Compound; Symmetry; System; Theory; Remark; Result
YTi₂N₃; P3̄m1; using the YHf₂N₃ cell parameters; PBEsol; -; lowest zone-center optical phonon frequency (negative if imaginary) 98.24 1/cm
La₂Pd₄Sn₃Sb; P4̄m2; -; r²SCAN; -; N(EF) 0.58 per eV per atom
chalcopyrite BeSnAs₂; I4̄2d; arsenic-site carbon, under the most favorable growth conditions for the defect; r2SCAN with HSE06 band edges; -; "defect formation energy of the 0 charge state for EF at the valence band edge 2.85 eV; defect formation energy of the -1 charge state for EF at the valence band edge 2.88 eV"
WCr4Ga; F-43m; -; r²SCAN; -; "average Bader volume of W 17.8 Å^3; average Bader volume of Cr 11.1 Å^3; average Bader volume of Ga 13.4 Å^3"
ZrInBi; I4/mmm; -; r2SCAN+rVV10; -; "shear modulus G 25.6 GPa; elastic modulus (E) 68.8 GPa; Poisson's ratio 0.35; crystal density 9.00 g/cm3; B 73.8 GPa; Ranganathan–Ostoja-Starzewski anisotropy index 4.8"
Mg2Si2GeO8; C2; -; MACE-MPA-0+D3(BJ) (machine-learned potential); without LO-TO splitting; highest Γ-point phonon frequency 772 1/cm
SrLaAuSi₃; Fmmm; -; r²SCAN; -; "elastic stiffness C44 48.1 GPa; elastic stiffness C55 65.5 GPa; elastic stiffness C66 50.4 GPa"
57.4Ta₂O₅-36.1HfO₂-6.6Nb₂O₅ glass (mol%); -; -; r2SCAN+rVV10; a learned potential made the glass; "dielectric constant (electronic part) 4.26; static dielectric constant 18.8"